DFT-r2SCAN gives Cu2GeS3 (Imm2) a total magnetic moment of 0.00 μB/formula unit.
DFT-PBE gives tetragonal Rh2Te (I4/mmm) a magnetic moment of 0.00 μB per formula unit.